crystal; space group; functional; BSE absorption cross-section at the first O K-edge peak [Mb]
YSc₃O₆; P2₁/m; the Bethe-Salpeter equation for an X-ray absorption spectrum (on r2SCAN's bands); 1.59